Computed values

## La2Ir9Pb3B4 (P6/mmm)
r2SCAN results
net spin moment: 0.00 Bohr magnetons per atom

## FeOCl-type titanium nitride iodide
HSE06+D3 results
net spin moment: 0.00 Bohr magnetons per atom

## thorium nitride iodide (ThNI) (P4/nmm)
r2SCAN+rVV10 results
net spin moment: 0.00 Bohr magnetons per atom

## K2MgHg7 (P4/mbm)
r2SCAN results
net spin moment: 0.00 Bohr magnetons per atom

## Al2 Mg1 (Fd-3m)
r2SCAN results
net spin moment: 0.00 Bohr magnetons per atom

## lithium hydrogen difluoride (LiHF2) (Pnnm)
r2SCAN results
net spin moment: 0.00 Bohr magnetons per atom

## KNaY2Se4 (R-3m)
r2SCAN+rVV10 results
net spin moment: 0.00 Bohr magnetons per atom

## F5 K1 Mg1 Nb1 O1 (P4mm)
r2SCAN results
net spin moment: 0.00 Bohr magnetons per atom

## C2 S4 Sc3 Zr3 (P-6m2)
r2SCAN results
remark: the magnetic order is undecided
net spin moment: 0.07 Bohr magnetons per atom

## Bi1 Ni3 S2 Sn1 (R-3m)
r2SCAN results
net spin moment: 0.00 Bohr magnetons per atom

## Hg2As3I (C2/c)
r2SCAN+rVV10 results
net spin moment: 0.00 Bohr magnetons per atom

## YbMg4Cu (P-62m)
r2SCAN results
net spin moment: 0.00 Bohr magnetons per atom

## B5 Ta2 W1 (Amm2)
PBE results
net spin moment: 0.00 Bohr magnetons per atom

## Ca2ZrO4 (P21/c)
r2SCAN results
net spin moment: 0.00 Bohr magnetons per atom

## Ca2 Cd1 Pd2 (Immm)
r2SCAN results
net spin moment: 0.00 Bohr magnetons per atom

## Cs1 In2 Na1 Te4 (I422)
r2SCAN+rVV10 results
net spin moment: 0.00 Bohr magnetons per atom

## Br6 Cs2 Ge1 Ni1 (P-3m1)
r2SCAN results
net spin moment: 0.00 Bohr magnetons per atom

## Be15 Nb6 Ni8 (Fm-3m)
r2SCAN results
net spin moment: 0.00 Bohr magnetons per atom

## Cu1 K3 O3 (Cmcm)
r2SCAN results
net spin moment: 0.00 Bohr magnetons per atom

## Ga2 Ti1 Zn1 (P42/mmc)
r2SCAN results
net spin moment: 0.00 Bohr magnetons per atom

## La2Ge2Te (R-3m)
PBEsol results
net spin moment: 0.00 Bohr magnetons per atom

## Be2 Ni3 Zn1 (Cmmm)
r2SCAN results
net spin moment: 0.00 Bohr magnetons per atom

## Al1 Th2 (I4/mcm)
r2SCAN+rVV10 results
net spin moment: 0.00 Bohr magnetons per atom

## Bi1 Lu2 O2 (I4/mmm)
r2SCAN+rVV10 results
net spin moment: 0.00 Bohr magnetons per atom